At the r2SCAN level, Mo₆CsSe₇ (R3̄, #148) shows a Poisson's ratio of 0.34, a ρ_calc of 6.09 g/cc and a bulk modulus B of 30.8 GPa. When Mo6CsSe7 (R-3) is measured, the density is 6.33 g/cm³ (X-ray density from lattice parameters).
According to HSE06, Rb2CdF2Br2 (I4/mmm) (on the lattice of Rb2CdF2Cl2) has a lowest ω_opt(Γ) (< 0 if imaginary) of 46.40 cm-1.
According to PBEsol, AuFe₄Ti (F4̄3m, #216) (remark: doubtful) has a lowest ω_opt(Γ) (< 0 if imaginary) of 137.8 cm-1.
According to r2SCAN+rVV10, Cu₄Co₃ (I4mm, #107) has a density of states within about 0.2 eV of the Fermi energy of 0.585 states/eV per atom, a spin polarisation near the Fermi level of -55.21 % and a maximum site-projected spin moment of 1.961 μ_B.
According to r2SCAN, IrZrSi (Pnma, #62) has an electric field gradient V_zz at Zr of -4.01 ×10²¹ V/m², an asymmetry parameter η of the Zr EFG tensor of 0.13, a modulus of the zirconium nuclear quadrupole coupling e²Qq/h of 17.0 MHz, a frequency of the uppermost Zr NQR line of 5.10 MHz and an electric field gradient V_zz at Si of 0.61 ×10²¹ V/m².
According to r2SCAN, SrCaBiCmO₆ (P1̄, #2) has a Cm 5f electron count per atom (filled states) of 7.1, a centroid of the occupied Cm 5f PDOS (VBM set to zero) of -0.92 eV, a number of electrons in occupied 2p states per O atom of 5.0 and an occupied O 2p band center relative to the valence band maximum of -2.56 eV.
According to r2SCAN+rVV10, CdBaPoO (P6₃mc, #186) has an electron effective mass in the ab plane of 0.12 mₑ and an electron effective mass along the c axis of 0.26 mₑ.
At the Boltzmann equation in r2SCAN level, AlGaAsP (R3m, #160) shows a r2SCAN BTE coherent share of κ_lat at 300 K of 0.13 %, a ratio of the largest to the smallest principal lattice thermal conductivity at 300 K calculated with r2SCAN of 1.14, a lattice thermal conductivity along the least conductive direction at 300 K (r2SCAN) of 45.46 W/m-K, a mean phonon Γ/ω (r2SCAN, 300 K) of 0.5 % and an average lattice thermal conductivity at 300 K from the Boltzmann transport equation with r2SCAN of 49.66 W/m-K.